First-principles data

crystal & space group & method & M$_{tot}$ [μB per formula unit] \\
\hline
MoOCl4 & P-1 & r²SCAN+D4 & 0.00 \\
HgReCl6 & C2 & r²SCAN+rVV10 & 0.00 \\